First-principles data

| Crystal | Space group | measured | Theory | Remark | Result |
|---|---|---|---|---|---|
| amorphous Al35.4Mg5.8O58.8 | - | - | r2SCAN+rVV10 | a learned potential made the glass | density 3.14 g/cm³ |
| CuHf3V8O24 | P-1 | - | DFT-HSE06 | - | density 4.77 g/cm³; energy above competing phases 40 meV/atom |
| ThSc2Mg | No. 123 | - | DFT-r2SCAN | - | density 5.57 g/cm³; energy above competing phases 0 meV/atom; cohesive energy 3.95 eV/atom; states at Fermi level 1.00 per eV per atom |
| WCoB | No. 62 | density = 13.69 g/cm³ | DFT-r2SCAN | - | density 13.92 g/cm³; energy above competing phases -16 meV/atom; cohesive energy 6.67 eV/atom; states at Fermi level 0.20 per eV per atom |
| germanium tetrafluoride (GeF4) | No. 217 | density = 3.148 g/cm³ (solid) | r2SCAN+rVV10 | - | density 3.37 g/cm³; cohesive energy 4.07 eV/atom |
| Sc6Ag2Ga3Sn | No. 107 | - | DFT-r2SCAN | - | density 5.691 g/cm³; mean distance to the nearest neighbour 2.927 Å; lattice constant a 4.694 Å; lattice constant c 21.54 Å; mean distance from the Ag site to its 8 nearest neighbours 2.946 Å |
| Cr2CoIr | No. 139 | - | DFT-r2SCAN | - | density 11.5 g/cm³ |
| Li2Pd4As | No. 123 | - | DFT-r2SCAN | - | density 8.47 g/cm³; energy above competing phases 123 meV/atom; cohesive energy 3.61 eV/atom; states at Fermi level 0.40 per eV per atom |
| CsSr4YAs4 | No. 26 | - | DFT-r2SCAN | - | density 4.17 g/cm³; energy above competing phases 158 meV/atom; cohesive energy 3.53 eV/atom |
| Hf6NiAl2 | P-62m | - | DFT-r2SCAN | - | density 11.22 g/cm³; mean distance to the nearest neighbour 2.763 Å; lattice constant a 7.810 Å; lattice constant c 3.316 Å; mean distance from the Al site to its 9 nearest neighbours 2.925 Å |
| Gd2Mn3Cu9P7 | No. 174 | - | DFT-r2SCAN | - | density 7.05 g/cm³; energy above competing phases -15 meV/atom; cohesive energy 4.21 eV/atom; states at Fermi level 0.08 per eV per atom |
| Sr3Cu2O4 | No. 123 | - | DFT-r2SCAN | - | density 5.14 g/cm³; energy above competing phases 199 meV/atom; cohesive energy 4.73 eV/atom |
| V4Si | No. 65 | - | DFT-r2SCAN | - | density 5.92 g/cm³; energy above competing phases 49 meV/atom; cohesive energy 5.04 eV/atom; states at Fermi level 1.08 per eV per atom |
| Rb2NbBr2Cl4 | No. 139 | - | r2SCAN+rVV10 | - | density 3.58 g/cm³ |
| CrC3O6 | P-1 | - | r2SCAN+U+rVV10 | - | density 2.95 g/cm³; energy above competing phases 48 meV/atom; states at Fermi level 0.00 per eV per atom |
| amorphous tungsten-nitrogen (62 at.% W and 38 at.% N) | - | - | DFT-r2SCAN | a learned potential made the glass | density 15.3 g/cm³ |
| alumina (Al2O3) | No. 15 | Al2O3 (phase not stated): density = 3.9 g/cm³ (alumina), cohesive energy = 3076 kJ/mol (298.15 K, enthalpy of atomisation at 298 K) | DFT-r2SCAN | - | density 3.98 g/cm³; cohesive energy 6.18 eV/atom |
| amorphous SiS4 | - | - | r2SCAN+rVV10 | a learned potential made the glass | density 1.867 g/cm³; Young's modulus 8.596 GPa; mean coordination 2.397; mean bond length 2.113 Å; formation energy -0.348 eV/atom |
| Sc10Ti13N27 | C2/m | - | DFT-r2SCAN | - | density 4.41 g/cm³; energy above competing phases 92 meV/atom; cohesive energy 6.42 eV/atom; states at Fermi level 0.12 per eV per atom |
| Sr3La2Sb4 | Pc | - | DFT-r2SCAN | - | density 5.35 g/cm³; energy above competing phases 30 meV/atom; cohesive energy 3.97 eV/atom |
| CaY3 | No. 187 | - | DFT-r2SCAN | - | density 3.61 g/cm³ |
| amorphous Hf22.3Si8.5Al3O66.2 | - | - | r2SCAN+rVV10 | a learned potential made the glass | density 7.19 g/cm³ |
| PbReO3 | No. 74 | - | DFT-r2SCAN | - | density 11.50 g/cm³; energy above competing phases 107 meV/atom; cohesive energy 5.16 eV/atom |
| Ag3GaI4 | No. 1 | - | r2SCAN+rVV10 | - | density 5.69 g/cm³; energy above competing phases 42 meV/atom; cohesive energy 2.61 eV/atom; states at Fermi level 0.04 per eV per atom |
| amorphous Ti51La30Ba12Zr7 oxide | - | - | r2SCAN+rVV10 | a learned potential made the glass | density 5.056 g/cm³; Young's modulus 90.958 GPa; mean coordination of the cations 6.372; mean bond length 2.283 Å; formation energy -3.534 eV/atom |
| WFeB | No. 62 | - | DFT-r2SCAN | - | density 13.25 g/cm³; energy above competing phases 14 meV/atom; cohesive energy 6.58 eV/atom; states at Fermi level 0.57 per eV per atom |
| Pt2CuAl | No. 123 | - | DFT-r2SCAN | - | density 14.51 g/cm³; energy above competing phases 12 meV/atom; cohesive energy 5.46 eV/atom; states at Fermi level 0.18 per eV per atom |
| MnCo3 | No. 225 | - | DFT-r2SCAN | - | density 8.36 g/cm³; energy above competing phases 18 meV/atom; cohesive energy 4.45 eV/atom; states at Fermi level 0.65 per eV per atom |
| pyrite-type OsS2 | Pa-3 | density = 9.59 g/cm³ (erlichmanite (pyrite type), calculated from X-ray cell), cohesive energy = 5.11 eV per atom (heats of formation) | DFT-r2SCAN | - | density 9.42 g/cm³; energy above competing phases -496 meV/atom; cohesive energy 5.17 eV/atom |
| amorphous Hf60Y27Al13 oxide | - | - | r2SCAN+rVV10 | a learned potential made the glass | density 7.584 g/cm³; Young's modulus 139.613 GPa; mean coordination of the cations 6.067; mean bond length 2.129 Å; formation energy -3.718 eV/atom |
| amorphous Si27.3Sr5.4Ti3.2O59.6N4.5 | - | - | a learned potential | - | density 2.699 g/cm³; number density 67.478 atoms/nm³; mean coordination of the cations 4.471 |
| BaSrBiSbO6 | No. 8 | - | DFT-HSE06 | - | density 7.133 g/cm³; mean distance to the nearest neighbour 2.146 Å; lattice constant a 10.28 Å; lattice constant b 5.976 Å; lattice constant c 6.023 Å; β of the conventional cell 124.9 ° |